{"formula": "Cd4HgSeTe4", "sg": "Imm2", "case": "(100) surface, 4.5 Å film", "xc": "HSEsol", "surface ionization energy [eV]": 5.9}